Computed values

Calculations on tetragonal Ga<sub>2</sub>S<sub>2</sub>Se (I4<sub>1</sub>md) with PET-OMAD-S+D3(BJ) (machine-learned potential) yield a unit-cell volume (Z = 4) of 461.8 Å³.

Calculations on monoclinic CsTlCu<sub>2</sub>Br<sub>2</sub>Cl<sub>2</sub> (C2) with PET-OMAD-S (machine-learned potential) yield a cell volume of 502.5 Å³ and a number of formula units Z of 2.

With BEEF-vdW, we obtain for body-centered cubic platinum a cell volume of 32.28 Å³, a number of atoms in the cell of 2 and a volume per atom of 16.14 Å³.

Calculations on NaCl-type holmium monobismuthide with DFT (PBEsol) yield a cell volume V (8 atoms) of 247.7 Å³.

With DFT (r2SCAN), we obtain for β-brass (ZnCu) a unit cell volume (Z = 1) of 24.98 Å³ and a volume per atom of 12.49 Å³.

With DFT (r2SCAN), we obtain for orthorhombic ZrIrB<sub>4</sub> (Cmmm) a unit cell volume of 232.3 Å³ and a number of formula units Z of 4.

With DFT (PBEsol), we obtain for monoclinic Ba<sub>3</sub>AgAu<sub>3</sub>In<sub>2</sub> (Cm) a conventional cell volume (18 atoms) of 506.8 Å³ and a volume per atom of 28.15 Å³.

Calculations on epsilon-oxovanadium(V) phosphate (Cc) with DFT (r2SCAN) yield a unit cell volume of 327.3 Å³, a number of atoms in the cell of 28 and a volume per atom of 11.69 Å³.

Calculations on orthorhombic Sc<sub>2</sub>CoPt<sub>3</sub>Ag<sub>2</sub> (Fmmm) with DFT (PBEsol) yield a cell volume (32 atoms) of 494.0 Å³ and a volume per atom of 15.44 Å³.

With MACE-MPA-0 (machine-learned potential), we obtain for orthorhombic SrPbZr<sub>2</sub>O<sub>6</sub> (Pmm2) a unit cell volume of 150.6 Å³ and a number of formula units Z of 1.

Calculations on tetragonal Ta<sub>2</sub>AgCu<sub>5</sub> (P4/mmm) with DFT (PBEsol) yield a cell volume V of 107.7 Å³ and a number of atoms in the cell of 8.

With MACE-MPA-0 (machine-learned potential), we obtain for orthorhombic CsSnClBr<sub>2</sub> (Amm2) a unit-cell volume (10 atoms) of 389.8 Å³ and a volume per atom of 38.98 Å³.

With DFT (r2SCAN), we obtain for HoCoGe3 (Cmmm) a unit cell volume of 353.0 Å³ and a number of formula units Z of 4.

Calculations on rhombohedral Mg<sub>3</sub>CdGeO<sub>6</sub> (R3m) with DFT (r2SCAN) yield a conventional cell volume (hexagonal axes, 33 atoms) of 406.6 Å³.

Calculations on C54 titanium digermanide with PET-MAD-S 1.6 (machine-learned potential) yield a volume of the conventional unit cell of 382.4 Å³, a number of formula units Z of 8 and a volume per atom of 15.93 Å³.

With DFT (r2SCAN), we obtain for monoclinic BeZn<sub>3</sub>Se<sub>2</sub>STe (Cm) a cell volume of 349.2 Å³ and a number of formula units Z of 2.

With TPSS, we obtain for rhombohedral magnesium hafnate (R3c) a cell volume (hexagonal axes, 30 atoms) of 343.6 Å³.

With DFT (r2SCAN), we obtain for LaB4 (P4/mbm) a conventional cell volume of 224.6 Å³, a number of atoms in the cell of 20 and a volume per atom of 11.23 Å³.

Calculations on YSc4In2N7 (Cm) with SevenNet-0 (machine-learned potential) yield a cell volume of 346.5 Å³ and a number of atoms in the cell of 28.

With DFT (r2SCAN), we obtain for AlB2-type chromium diboride a unit-cell volume (3 atoms) of 23.46 Å³ and a volume per atom of 7.820 Å³.

Calculations on hexagonal VWGe (P-62m) with DFT (PBEsol) yield a unit cell volume (9 atoms) of 130.5 Å³.

Calculations on orthorhombic ScBC (Immm) with DFT (r2SCAN) yield a unit cell volume of 108.1 Å³, a number of atoms in the cell of 12 and a volume per atom of 9.010 Å³.

With PET-OMat-S (machine-learned potential), we obtain for tetragonal HfPtMn (I4mm) a unit cell volume of 100.2 Å³ and a number of atoms in the cell of 6.

With MACE-MPA-0+D3(BJ) (machine-learned potential), we obtain for monoclinic SrCaBr<sub>4</sub> (P2/m) a unit cell volume of 207.9 Å³ and a number of formula units Z of 1.

With rev-vdW-DF2, we obtain for rhombohedral LiCa<sub>3</sub>F<sub>6</sub> (R-3m) a unit cell volume (hexagonal axes, Z = 3) of 450.6 Å³.

With non-SCC DFTB (tight binding), we obtain for moganite (SiO2) (C2/c) a unit-cell volume (36 atoms) of 451.7 Å³ and a volume per atom of 12.55 Å³.

Calculations on tetragonal Nb<sub>5</sub>S<sub>4</sub> (I4/m) with DFT (PBEsol) yield a unit cell volume (Z = 2) of 302.1 Å³.

Calculations on rhombohedral Cs<sub>3</sub>Rb<sub>3</sub>VBr<sub>8</sub> (R-3m) with r2SCAN+U+rVV10 yield a volume of the unit cell (hexagonal axes) of 1954 Å³ and a number of formula units Z of 3.

Calculations on monoclinic W<sub>3</sub>GeSi<sub>5</sub> (Cm) with DFT (PBE) yield a unit cell volume (18 atoms) of 251.9 Å³.

With DFT (r2SCAN), we obtain for monoclinic Cd<sub>3</sub>ZnTe<sub>4</sub> (Pm) a unit-cell volume of 268.0 Å³, a number of formula units Z of 1 and a volume per atom of 33.50 Å³.

With PET-MAD-S 1.6 (machine-learned potential), we obtain for orthorhombic In<sub>2</sub>GaAs<sub>3</sub> (Cmc2<sub>1</sub>) a unit cell volume (24 atoms) of 636.2 Å³ and a volume per atom of 26.51 Å³.

With MACE-MPA-0 (machine-learned potential), we obtain for tetragonal Mo<sub>2</sub>MnB<sub>2</sub> (P4/mbm) (remark: not the ground state) a cell volume of 104.9 Å³ and a number of formula units Z of 2.